## KLiZnO2 (space group C2/m)
r2SCAN results
static k value: 9.5

## LaPaTe4 (space group R-3m, no. 166)
r2SCANh results
static k value: 21.5